Task: estimate the PBEsol result for La3Pd4Ag4 in Immm.
Answer: unit cell volume 466.8 Å³, number of atoms in the cell 22 and volume per atom 21.22 Å³

Task: estimate the SevenNet-0+D3(BJ) (machine-learned potential) result for SnSiO<sub>4</sub> in Cmmm.
Answer: unit-cell volume 121.0 Å³, number of formula units Z 2 and volume per atom 10.08 Å³

Q: What does PBEsol give for KU<sub>2</sub>Se<sub>6</sub> in Immm?
A: The unit cell volume is 463.8 Å³ and the number of formula units Z is 2.

Task: estimate the r2SCAN result for PtAlSb in F-43m.
Answer: unit cell volume (12 atoms) 239.9 Å³

Q: What does rev-vdW-DF2 give for Mo<sub>4</sub>SeTe<sub>7</sub> in Pm?
A: The unit-cell volume is 297.2 Å³ and the number of formula units Z is 1.

Task: estimate the MACE-MPA-0+D3(BJ) (machine-learned potential) result for ordered Ga<sub>0.5</sub>Al<sub>0.5</sub>Sb in R3m.
Answer: unit cell volume (hexagonal axes) 691.1 Å³ and number of atoms in the cell 24

Task: estimate the SG4 result for Y2Cu2In in P4/mbm.
Answer: cell volume V 205.2 Å³ and number of formula units Z 2

Q: What does PBEsol give for monoclinic copper germanium sulfide?
A: The unit-cell volume is 430.6 Å³ and the number of atoms in the cell is 24.

Task: estimate the r2SCAN result for BaSc<sub>2</sub>B<sub>2</sub>O<sub>7</sub> in Cmcm.
Answer: unit cell volume (48 atoms) 649.1 Å³ and volume per atom 13.52 Å³

Task: estimate the r2SCAN result for In<sub>2</sub>GaAsSb<sub>2</sub> in Pmn2<sub>1</sub>.
Answer: volume of the unit cell 369.2 Å³ and number of formula units Z 2

Q: What does SevenNet-l3i5 (machine-learned potential) give for V<sub>5</sub>W<sub>3</sub> in P4/mmm?
A: The volume of the unit cell is 114.6 Å³, the number of atoms in the cell is 8 and the volume per atom is 14.33 Å³.

Task: estimate the r2SCAN result for CdPb<sub>7</sub> in Fm-3m.
Answer: cell volume (32 atoms) 966.7 Å³

Q: What does r2SCAN give for Nb<sub>3</sub>P in I-4?
A: The unit cell volume (Z = 8) is 527.4 Å³.

Q: What does HISS give for V3Cu2 in I4/mmm?
A: The unit cell volume is 124.1 Å³, the number of formula units Z is 2 and the volume per atom is 12.41 Å³.

Q: What does optB88-vdW give for barium hexafluoroplumbate in R-3m?
A: The unit cell volume (hexagonal axes) is 392.1 Å³ and the number of formula units Z is 3.

Task: estimate the PBEsol result for TaNbCSn in P-3m1.
Answer: unit-cell volume 123.7 Å³ and number of formula units Z 2

Task: estimate the PBE result for CaNi<sub>2</sub>Zn<sub>3</sub> in P6/mmm.
Answer: cell volume V 286.6 Å³, number of atoms in the cell 18 and volume per atom 15.92 Å³

Task: estimate the r2SCAN result for scandium nickel borocarbide in P4/mmm.
Answer: volume of the conventional unit cell 59.28 Å³ and number of atoms in the cell 6

Q: What does r2SCAN+rVV10 give for Cs<sub>2</sub>RbHoCl<sub>6</sub> in P2<sub>1</sub>/c?
A: The cell volume V is 701.2 Å³ and the number of formula units Z is 2.

Task: estimate the r2SCAN+rVV10 result for Ca<sub>3</sub>Cr<sub>2</sub>O<sub>4</sub>Br<sub>2</sub> in I4/mmm.
Answer: volume of the unit cell (Z = 2) 348.3 Å³

Q: What does BEEF-vdW give for MgAl<sub>2</sub>Te<sub>4</sub> in R-3m?
A: The conventional cell volume (hexagonal axes, 21 atoms) is 696.4 Å³ and the volume per atom is 33.16 Å³.

Q: What does rigid-ion Morse (force field) give for Ba<sub>2</sub>SrZr<sub>3</sub>O<sub>9</sub> in P6<sub>3</sub>/mmc?
A: The unit cell volume (Z = 2) is 462.8 Å³.

Task: estimate the MACE-MPA-0 (machine-learned potential) result for Al<sub>2</sub>CS in R3m.
Answer: unit-cell volume (hexagonal axes) 187.4 Å³ and number of atoms in the cell 12

Task: estimate the PBE result for ordered Sn<sub>0.25</sub>Ge<sub>0.75</sub>Te in Cmmm.
Answer: conventional cell volume 456.8 Å³ and number of atoms in the cell 16